rhombohedral Mo₂SSe₂Te (R3m), under biaxial strain of +2.4% in the (0001) plane, other dimensions fixed by MACE-MPA-0+D3(BJ) (machine-learned potential) -> lowest optical phonon at the zone centre (negative if imaginary) 20.92 cm⁻¹